Crystal; Symmetry; Theory; Volume [Å³/atom]
ZnGe2O5; P-1, triclinic; MACE-MPA-0+D3(BJ) (machine-learned potential); 10.7
Ni2AlGe; P21; r²SCAN; 12.2
Nb3W; Fm-3m, cubic; LDA; 16.6
Ti2AgNiAl2; P-6m2; PBEsol; 14.8